Ac2H4S2Sr (No. 139) was studied in HSE06 hybrid DFT, where its unit cell volume equals 341.8 Å³, its number of formula units Z equals 2 and its volume per atom equals 18.99 Å³.